monoclinic CuF2ITl (space group P2_1/m, no. 11) was studied in DFT-r2SCAN, where its sizes of spin moments (with spin-orbit coupling, Cu) equals 0.58 μB, its sizes of spin moments (with spin-orbit coupling, I) equals 0.16 μB and its net spin moment (with spin-orbit coupling) equals 0.98 μB per formula unit.
orthorhombic InMgS4Y (space group Imma, no. 74) was studied in HSE06+SOC, where its undoped Seebeck coefficient (900 K) equals -652 μV/K.